Simulation summary

compound, symmetry, case, method, remark, result, measured
orthorhombic Mn4CoGa, #31, -, r²SCAN, -, theoretical energy gap 0.0 eV, -
spinel ZnFe2O4, Fd-3m, -, a test of r²SCAN+U's magnetic order (no splitting calculated), -, HSE06-calculated average altermagnetic (AM) splitting of opposite-spin bands 0.000 eV, -
tetragonal GeSiC2, #115, -0.5% uniaxial strain parallel to [001], vdW-DF-cx, -, electron effective mass m* 0.30 m_0, -
benitoite (BaTiSi3O9), -, -, r²SCAN, -, hydrostatic charge constant (d_h) 0.0 pC/N; largest shear component of the piezoelectric tensor d_ij 0.2 pC/N; maximum thickness-shear mode (TSM) coupling k² 0.0 %, -
cubic LiPtIn2, #225, -, GGA-PBEsol, -, elastic stiffness constant C44 62.39 GPa; Hill-averaged Poisson ratio 0.341; longitudinal sound velocity v_l (polycrystalline) 3.758 km s⁻¹; transverse elastic wave velocity in the polycrystal 1.847 km s⁻¹; Debye temperature derived from elastic moduli 239.0 K, -
monoclinic Cs3AlO3, #12, -, G0W0 with the Bethe-Salpeter equation (from r²SCAN), -, lowest G₀W₀-BSE excitation energy at Q = 0 4.58 eV; theoretical exciton binding energy included in the optical gap 0.66 eV, -
rhombohedral BiNbC2, #160, -, DFT-LDA, -, E_f 0.8 eV per atom, -
tetragonal Pt2SeBr2, #119, gap: HSE06, "the Bethe-Salpeter equation (on r²SCAN's bands, from HSE06's gap)", -, "optical gap (first bright exciton, based on the HSE06 fundamental gap) 1.94 eV", -
hexagonal Ba2Cd2I, #187, -, r²SCAN, -, V/N 40 Å³/atom, -
rhombohedral RuAg, #166, -, MACE-MPA-0 (machine-learned potential), without LO-TO splitting, maximum zone-center phonon frequency (no LO-TO splitting) 161 1/cm, -
orthorhombic YNi, #63, -, r²SCAN, -, ρ 6.10 g/cc; cohesive energy (E_coh) 4.76 eV per atom; density of states at the Fermi level 0.74 per eV per atom, -
tetragonal NaRhIrAs2, #119, -, r²SCAN, -, ρ 7.94 g/cc; formation energy with respect to competing phases -9 meV atom⁻¹; cohesive energy (E_coh) 4.41 eV per atom; density of states at the Fermi level 0.25 per eV per atom, -
tetragonal RbPd2As2, #139, -, r²SCAN, -, E_f -0.5 eV per atom, -
trigonal In3GaAl2N6, #156, -, r²SCAN, -, lattice constant a 3.334 angstrom; c 16.38 angstrom, -
monoclinic HgPt4S5, #15, -, r²SCAN+rVV10, -, theoretical minimum vertical gap between the valence and conduction bands 0.78 eV, -
trigonal MgPbSnSe3, #156, -, PET-OMAD-S (machine-learned potential), without LO-TO splitting, maximum zone-center phonon frequency (no LO-TO splitting) 227 1/cm, -
trigonal GdMg5Bi4, #164, -, r²SCAN+rVV10, -, ρ 6.51 g/cc; formation energy with respect to competing phases 31 meV atom⁻¹; cohesive energy (E_coh) 2.78 eV per atom; density of states at the Fermi level 0.29 per eV per atom, -
Na4SiSe4, P-421c, -, GGA-PBE, -, compression modulus 16 GPa, -
rhombohedral bismuth telluride iodide (BiTeI), #160, -, r²SCAN+rVV10, -, energy per unit area required to peel a layer from the bulk 14.6 meV/Å², -
orthorhombic Li2Mn2Fe7Ge9, #65, -, r²SCAN, -, maximum atomic magnetic moment μ_max 2.52 μB; magnetization 0.30 T; magnitude of the spin polarization at the Fermi level 7 %; energy by which FM order is favored over the best competing order -33.4 meV per magnetic atom, -
rhombohedral GdCu3S3, #148, -, GGA-PBE, -, ρ 5.85 g/cc; formation energy with respect to competing phases -6 meV atom⁻¹; cohesive energy (E_coh) 4.22 eV per atom, GdCu3S3 (monoclinic): density 5.86 g/cm³ (pycnometric)
tetragonal Fe2AsCl, #99, "free-standing 2D crystal, 1 monolayer", rev-vdW-DF2, -, cleavage energy 0.4 J m⁻², -
tetragonal MnPd5P, #123, -, r²SCAN, -, ρ 9.83 g/cc; formation energy with respect to competing phases -42 meV atom⁻¹; cohesive energy (E_coh) 4.40 eV per atom; density of states at the Fermi level 0.25 per eV per atom, -
(10-10) hexagonal MgScPtSi surface, #186, slab thickness = 11.2 Å, DFT-LDA, -, work function 2.8 eV, -